Simulation summary

* sodium metathioantimonite (C2/c, monoclinic): HSE06+D3 unit cell volume 356.2 Å³, number of formula units Z 4
* aluminum orthotantalate (P-4m2, tetragonal): r²SCAN+D3(BJ) unit cell volume (Z = 1) 58.35 Å³, volume per atom 9.725 Å³
* AgAl3 (Pmmn, orthorhombic): EAM (force field) unit cell volume 133.3 Å³, number of atoms in the cell 8
* HgZn3SeTe3 (P3m1): PET-OMat-S (machine-learned potential) unit cell volume 238.4 Å³, number of atoms in the cell 8
* Ta8GaP3 (P422, tetragonal): r2SCAN meta-GGA unit cell volume (12 atoms) 189.3 Å³
* FeCo4 (I4/mmm, tetragonal): MACE-MPA-0 (machine-learned potential) unit cell volume (10 atoms) 112.1 Å³
* Ir4Ga3Zn (P4/mmm, tetragonal): PET-OMat-S (machine-learned potential) unit cell volume 113.4 Å³, number of formula units Z 1
* cubic antiperovskite Ba3NSb: PBE+D3(BJ) unit cell volume 169.4 Å³, number of atoms in the cell 5, volume per atom 33.88 Å³